DFT results

[r²SCAN] CaScNiGa3 in I-4m2: magnetic moment = 0.00 μB/formula unit
[PBEsol] LiFe6Ge4 in R-3m (remark: doubtful; other calculations of this phase find no net moment): magnetic moment per formula unit = 10.73 μB
[r²SCAN] Cu3RhO6 in R3: total spin moment per formula unit = 2.0 μB
[r²SCAN+rVV10] CaCuI in P-3m1: magnetic moment = 0.00 μB/formula unit